Calculated properties

P₂Te₄O₁₃ (P2₁/c, No. 14) by r2SCAN+rVV10 → C44 46.6 GPa, C55 17.5 GPa, C66 30.5 GPa, C15 -1.4 GPa, C25 -4.1 GPa, C35 -2.0 GPa
AgZnGa (P3m1, No. 156) by DFT (r2SCAN) → C11 102 GPa, C12 83.1 GPa, C13 58.7 GPa, C33 172 GPa, C44 18.6 GPa, C14 8.2 GPa
AsN2Se2 (C2/m) by r2SCAN+rVV10 → C11 63.9 GPa, C12 32.3 GPa, C13 5.0 GPa, C22 67.6 GPa, C23 3.3 GPa, C33 14.8 GPa
MnV3(PO4)6 (P1) by r2SCAN+U → C24 6.4 GPa, C25 2.6 GPa, C26 -3.7 GPa, C34 -1.1 GPa, C35 3.0 GPa, C36 -1.5 GPa
LiSiON (Pca21) by DFT (r2SCAN) → C44 75.8 GPa, C55 115 GPa, C66 73.2 GPa
AuBe5-type ZrCu₅ by DFT (r2SCAN) → C11 230 GPa, C12 119 GPa, C44 73.2 GPa
Ba₃AgTa₂O₉ (C2/m, No. 12) by DFT (r2SCAN) (remark: elastically unstable) → C11 250 GPa, C12 89.5 GPa, C13 99.2 GPa, C22 223 GPa, C23 88.1 GPa, C33 236 GPa
Ho₂ZrS₅ (Pnma, No. 62) by DFT (r2SCAN) → C11 134 GPa, C12 69.7 GPa, C13 58.6 GPa, C22 175 GPa, C23 58.5 GPa, C33 157 GPa
C₂₈H₂₀Cl₆FeN₄ (P1̄, No. 2) by r2SCAN+rVV10 → C44 10.8 GPa, C55 6.3 GPa, C66 5.3 GPa, C14 1.2 GPa, C15 -1.4 GPa, C16 0.0 GPa
TiW (Pmmn, No. 59) by DFT (r2SCAN) → C11 329 GPa, C12 151 GPa, C13 124 GPa, C22 266 GPa, C23 131 GPa, C33 293 GPa
RbCrP₂O₇ (P2₁/c, No. 14) by r2SCAN+U → C11 103 GPa, C12 42.9 GPa, C13 29.8 GPa, C22 136 GPa, C23 28.2 GPa, C33 173 GPa
BaMoO₄ (P2₁/m, No. 11) by DFT (r2SCAN) → C11 56.4 GPa, C12 43.6 GPa, C13 29.7 GPa, C22 78.3 GPa, C23 20.5 GPa, C33 66.8 GPa